We ran DFT-r2SCAN on BiAu2P2 [Cmcm] and found that its volume is 21 Å³/atom.